Computed values

Y2IrNi3 [R-3m]; PBEsol+DMFT; largest screened d-shell local moment in the paramagnetic phase: 0.101 Bohr magnetons; instantaneous d-shell moment (maximum over sites): 1.034 Bohr magnetons; quasi-particle mass in units of the bare band mass: 1.327
ZnCrO$_{2}$ [Cmmm]; PBEsol+DMFT; largest screened d-shell local moment in the paramagnetic phase: 3.843 Bohr magnetons; instantaneous d-shell moment (maximum over sites): 3.900 Bohr magnetons
LaCrAs$_{2}$, (11$\bar{2}$0) surface slab, approximately 8 Å thick, indexed in the ordered unit cell, with Sm on the outermost La sites; PBEsol+DMFT; largest screened d-shell local moment in the paramagnetic phase: 3.617 Bohr magnetons; instantaneous d-shell moment (maximum over sites): 3.818 Bohr magnetons
HfNb$_{3}$Mo$_{3}$Al [R3]; PBEsol+DMFT; largest screened d-shell local moment in the paramagnetic phase: 0.078 Bohr magnetons; instantaneous d-shell moment (maximum over sites): 1.778 Bohr magnetons; quasi-particle mass in units of the bare band mass: 1.106
BaMn3O4 [Cmmm]; PBEsol+DMFT; largest screened d-shell local moment in the paramagnetic phase: 4.735 Bohr magnetons; instantaneous d-shell moment (maximum over sites): 4.762 Bohr magnetons
FePb [Cmmm]; PBEsol+DMFT; largest screened d-shell local moment in the paramagnetic phase: 2.111 Bohr magnetons; instantaneous d-shell moment (maximum over sites): 2.485 Bohr magnetons
TiPtGeSi [Pmn2$_{1}$]; PBEsol+DMFT; largest screened d-shell local moment in the paramagnetic phase: 0.129 Bohr magnetons; instantaneous d-shell moment (maximum over sites): 1.627 Bohr magnetons; quasi-particle mass in units of the bare band mass: 1.117
L10 CoPt, +1.5% (001) biaxial strain; PBEsol+DMFT; largest screened d-shell local moment in the paramagnetic phase: 1.299 Bohr magnetons; instantaneous d-shell moment (maximum over sites): 1.809 Bohr magnetons; quasi-particle mass in units of the bare band mass: 2.967
BaNi$_{4}$O$_{8}$ [R$\bar{3}$m], W incorporated on the Ni sublattice (site 1 of 2), doped with 6.25% tungsten; PBEsol+DMFT; largest screened d-shell local moment in the paramagnetic phase: 1.197 Bohr magnetons; instantaneous d-shell moment (maximum over sites): 1.496 Bohr magnetons
Fe$_{4}$PtPd$_{3}$ [P4/mmm]; PBEsol+DMFT; largest screened d-shell local moment in the paramagnetic phase: 2.792 Bohr magnetons; instantaneous d-shell moment (maximum over sites): 2.932 Bohr magnetons
Co$_{2}$Hf$_{3}$Ge$_{4}$ [C2/m], (010) surface, 4.0 Å thick film; PBEsol+DMFT; largest screened d-shell local moment in the paramagnetic phase: 0.305 Bohr magnetons; instantaneous d-shell moment (maximum over sites): 1.456 Bohr magnetons; quasi-particle mass in units of the bare band mass: 1.286
MnSnTaS$_{6}$ [P3m1]; PBEsol+DMFT; largest screened d-shell local moment in the paramagnetic phase: 3.041 Bohr magnetons; instantaneous d-shell moment (maximum over sites): 3.289 Bohr magnetons